{"compound": "Sr5Se7", "space_group": "P-1", "method": "r²SCAN+rVV10", "elastic modulus c24 [GPa]": 4.0, "elastic modulus c25 [GPa]": 3.1, "elastic modulus c26 [GPa]": -3.5, "elastic modulus c34 [GPa]": -5.0, "elastic modulus c35 [GPa]": 5.7, "elastic modulus c36 [GPa]": -6.1}
{"compound": "BaCuO2", "space_group": "Cmcm", "method": "DFT (r2SCAN)", "elastic modulus c44 [GPa]": 31.7, "elastic modulus c55 [GPa]": 13.6, "elastic modulus c66 [GPa]": 35.3}
{"compound": "SrInSn", "space_group": "P63/mmc", "method": "DFT (r2SCAN)", "elastic modulus c11 [GPa]": 80.0, "elastic modulus c12 [GPa]": 30.9, "elastic modulus c13 [GPa]": 22.9, "elastic modulus c33 [GPa]": 44.0, "elastic modulus c44 [GPa]": 30.0}
{"compound": "Ca3RhGa3", "space_group": "C2/m", "method": "DFT (r2SCAN)", "elastic modulus c44 [GPa]": 33.9, "elastic modulus c55 [GPa]": 23.2, "elastic modulus c66 [GPa]": 30.8, "elastic modulus c15 [GPa]": -4.0, "elastic modulus c25 [GPa]": 4.0, "elastic modulus c35 [GPa]": -3.7}
{"compound": "C11H11ClO3", "space_group": "P2_1", "method": "r²SCAN+rVV10", "elastic modulus c44 [GPa]": 2.4, "elastic modulus c55 [GPa]": 5.2, "elastic modulus c66 [GPa]": 7.6, "elastic modulus c15 [GPa]": 1.3, "elastic modulus c25 [GPa]": 0.7, "elastic modulus c35 [GPa]": -7.2}
{"compound": "Hf6AuIn", "space_group": "Pm-3", "method": "DFT (r2SCAN)", "elastic modulus c11 [GPa]": 249, "elastic modulus c12 [GPa]": 57.1, "elastic modulus c44 [GPa]": 54.2}
{"compound": "C6H10Cl2Cu2N2O2", "space_group": "C2/c", "method": "r²SCAN+rVV10", "remark": "elastically unstable", "elastic modulus c11 [GPa]": 36.3, "elastic modulus c12 [GPa]": 13.3, "elastic modulus c13 [GPa]": 12.3, "elastic modulus c22 [GPa]": 23.0, "elastic modulus c23 [GPa]": 4.5, "elastic modulus c33 [GPa]": 27.4}
{"compound": "LaAlGeO5", "space_group": "C2/c", "method": "DFT (r2SCAN)", "remark": "elastically unstable", "elastic modulus c44 [GPa]": -7.7, "elastic modulus c55 [GPa]": 66.7, "elastic modulus c66 [GPa]": 53.0, "elastic modulus c15 [GPa]": 29.5, "elastic modulus c25 [GPa]": 0.4, "elastic modulus c35 [GPa]": 1.9}
{"compound": "C16H4N2S2F6", "space_group": "P-1", "method": "r²SCAN+rVV10", "elastic modulus c24 [GPa]": -1.8, "elastic modulus c25 [GPa]": -0.9, "elastic modulus c26 [GPa]": 4.4, "elastic modulus c34 [GPa]": -6.5, "elastic modulus c35 [GPa]": 14.6, "elastic modulus c36 [GPa]": -1.2}
{"compound": "V3W2Mo3", "space_group": "Immm", "method": "DFT (r2SCAN)", "elastic modulus c11 [GPa]": 443, "elastic modulus c12 [GPa]": 169, "elastic modulus c13 [GPa]": 161, "elastic modulus c22 [GPa]": 381, "elastic modulus c23 [GPa]": 224, "elastic modulus c33 [GPa]": 381}
{"compound": "Cu2CdSiSe2S2", "space_group": "Fmm2", "method": "DFT (r2SCAN)", "elastic modulus c44 [GPa]": 36.5, "elastic modulus c55 [GPa]": 38.7, "elastic modulus c66 [GPa]": 17.5}
{"compound": "KNaV2O6", "space_group": "C2/c", "method": "DFT (r2SCAN)", "elastic modulus c11 [GPa]": 62.2, "elastic modulus c12 [GPa]": 29.6, "elastic modulus c13 [GPa]": 23.3, "elastic modulus c22 [GPa]": 51.7, "elastic modulus c23 [GPa]": 16.9, "elastic modulus c33 [GPa]": 108}
{"compound": "CsSiB3O7", "space_group": "Pna21", "method": "DFT (r2SCAN)", "elastic modulus c11 [GPa]": 67.3, "elastic modulus c12 [GPa]": 18.4, "elastic modulus c13 [GPa]": 22.5, "elastic modulus c22 [GPa]": 26.7, "elastic modulus c23 [GPa]": 16.8, "elastic modulus c33 [GPa]": 126}
{"compound": "BaCu3O4", "space_group": "Cmmm", "method": "DFT (r2SCAN)", "elastic modulus c44 [GPa]": 16.7, "elastic modulus c55 [GPa]": 20.2, "elastic modulus c66 [GPa]": 59.9}
{"compound": "BaSr3Zr4O12", "space_group": "Pm", "method": "DFT (r2SCAN)", "elastic modulus c46 [GPa]": 0.2}
{"compound": "CsNa2Be6(BO3)5", "space_group": "C2", "method": "DFT (r2SCAN)", "elastic modulus c11 [GPa]": 196, "elastic modulus c12 [GPa]": 44.9, "elastic modulus c13 [GPa]": 73.5, "elastic modulus c22 [GPa]": 215, "elastic modulus c23 [GPa]": 63.2, "elastic modulus c33 [GPa]": 219}
{"compound": "OsSbSe", "space_group": "P2_1/c", "method": "DFT (r2SCAN)", "elastic modulus c44 [GPa]": 89.4, "elastic modulus c55 [GPa]": 84.9, "elastic modulus c66 [GPa]": 111, "elastic modulus c15 [GPa]": 18.4, "elastic modulus c25 [GPa]": -17.5, "elastic modulus c35 [GPa]": -7.1}
{"compound": "TaOF3", "space_group": "Cmcm", "method": "r²SCAN+rVV10", "elastic modulus c44 [GPa]": 185, "elastic modulus c55 [GPa]": 29.3, "elastic modulus c66 [GPa]": 23.9}
{"compound": "BaAuInSn2", "space_group": "I4mm", "method": "DFT (r2SCAN)", "elastic modulus c11 [GPa]": 73.2, "elastic modulus c12 [GPa]": 43.1, "elastic modulus c13 [GPa]": 46.2, "elastic modulus c33 [GPa]": 76.8, "elastic modulus c44 [GPa]": 29.4, "elastic modulus c66 [GPa]": 23.4}
{"compound": "HfPdAu4", "space_group": "C2/m", "method": "DFT (r2SCAN)", "elastic modulus c44 [GPa]": 34.2, "elastic modulus c55 [GPa]": 49.5, "elastic modulus c66 [GPa]": 52.2, "elastic modulus c15 [GPa]": 18.8, "elastic modulus c25 [GPa]": -13.1, "elastic modulus c35 [GPa]": 3.5}
{"compound": "Co2AlSi2", "space_group": "P-3m1", "method": "DFT (r2SCAN)", "elastic modulus c11 [GPa]": 345, "elastic modulus c12 [GPa]": 99.0, "elastic modulus c13 [GPa]": 113, "elastic modulus c33 [GPa]": 445, "elastic modulus c44 [GPa]": 91.2, "elastic modulus c14 [GPa]": -2.5}
{"compound": "Li6TeO6", "space_group": "R-3", "method": "DFT (r2SCAN)", "elastic modulus c11 [GPa]": 134, "elastic modulus c12 [GPa]": 29.6, "elastic modulus c13 [GPa]": 14.6, "elastic modulus c33 [GPa]": 98.8, "elastic modulus c44 [GPa]": 55.9, "elastic modulus c14 [GPa]": 31.5}
{"compound": "C10H15N5O4", "space_group": "P2_1", "method": "r²SCAN+rVV10", "elastic modulus c46 [GPa]": -7.2}
{"compound": "NaBNH5", "space_group": "Pbca", "method": "r²SCAN+rVV10", "elastic modulus c44 [GPa]": 6.0, "elastic modulus c55 [GPa]": 8.4, "elastic modulus c66 [GPa]": 5.2}